compound  method  remark  refractive index at 633 nm
amorphous BCH (atomic ratio B:C:H = 78:13:9, ρ = 2.095 g/cm³)  r2SCAN with HSE06's shift  a learned potential made the glass; this method failed a lab check: refractive index  3.288